Simulation summary

According to SevenNet-l3i5 (machine-learned potential), monoclinic BaAgPSe3 (No. 11) has a unit cell volume (12 atoms) of 318.0 Å³.
At the r2SCAN level, monoclinic CsLaTaNbO7 (No. 7) shows a cell volume of 344.7 Å³, a number of atoms in the cell of 22 and a volume per atom of 15.67 Å³.
According to PET-OMat-S (machine-learned potential), Sc2RuPt (Fm-3m) has a unit cell volume (Z = 4) of 274.0 Å³.
According to PET-OMAD-S+D3(BJ) (machine-learned potential), orthorhombic Ga5BAs6 (No. 25) has a conventional cell volume of 243.9 Å³ and a number of atoms in the cell of 12.
According to PBEsol, trigonal MoRhIr2 (No. 156) has a cell volume (4 atoms) of 56.75 Å³ and a volume per atom of 14.19 Å³.
According to r2SCAN+rVV10, monoclinic C10H11F3O2S (No. 4) has a unit cell volume (Z = 2) of 518.4 Å³.
At the r2SCAN level, tetragonal Mg3Ag6Ga (No. 99) shows a unit cell volume (Z = 1) of 176.1 Å³ and a volume per atom of 17.61 Å³.
According to LDA, Cd3HgS4 (Amm2) has a volume of the conventional unit cell of 398.0 Å³ and a number of formula units Z of 2.